Calculated properties

NiRhYB2C in I-4m2 was studied in N12, where its conventional cell volume (Z = 2) equals 134.9 Å³.
Within SevenNet-0 (machine-learned potential), ordered Ga0.5Al0.5Sb in R3m is found to have a conventional cell volume (hexagonal axes) of 362.5 Å³ and a number of atoms in the cell of 12.
silicon (Si) was studied in r2SCAN+rVV10, where its conventional cell volume equals 160.6 Å³ and its number of atoms in the cell equals 8.
Within PET-OMat-S (machine-learned potential), TlMo3Te3 in P63/m is found to have a conventional cell volume (Z = 2) of 378.6 Å³.